First-principles data

Pb<sub>2</sub>SnZn<sub>6</sub>Sc<sub>6</sub> in C2/m / mBEEF (remark: doubtful: it includes the strain energy of another functional's geometry) / formation energy -0.46 eV/atom
Bi<sub>4</sub>As<sub>3</sub>S in Pm / r2SCAN+rVV10 / colour CIELAB (L*) 90 / colour CIELAB (a*) -1 / colour CIELAB (b*) -1 / colour CIELAB (C*) 1